First-principles data

With DFT (r2SCAN), we obtain for FrCmO2 (P63/mmc, no. 194) a hole effective mass in the ab plane of 6.2 m₀.